Calculated properties

Within DFT-PBEsol, GaAlBP3 (Imm2) is found to have a cell volume V of 205.4 Å³ and a number of formula units Z of 2.
CoNi4Al5 (C2/m, monoclinic) was studied in DFT-PBEsol, where its cell volume V (20 atoms) equals 232.9 Å³.
TiNb2N3 (P4/mmm, tetragonal) was studied in DFT (r2SCAN), where its cell volume V equals 126.8 Å³ and its number of formula units Z equals 2.
Within DFT (r2SCAN), half-Heusler HfPdSn (F-43m) is found to have a cell volume V of 253.0 Å³, a number of formula units Z of 4 and a volume per atom of 21.08 Å³.
Within TM, Ba2IrO6 (Fm-3m, cubic) is found to have a cell volume V (Z = 4) of 532.7 Å³.
Within optB86b-vdW, CsLiCl2 (P4/nmm) is found to have a cell volume V of 221.4 Å³ and a number of atoms in the cell of 8.
Within DFT (r2SCAN), Ta5CN4 (R-3m, rhombohedral) is found to have a cell volume V (hexagonal axes) of 324.8 Å³ and a number of atoms in the cell of 30.
Ba4Al4P4ON (Cmmm, orthorhombic) was studied in DFT (r2SCAN), where its cell volume V (28 atoms) equals 686.4 Å³.